Computed values

PET-OMat-S (machine-learned potential) run on ordered Zr₀.₅Ti₀.₅Si (Pmc2₁) finished: cell volume V (16 atoms) = 262.4 Å³, volume per atom = 16.40 Å³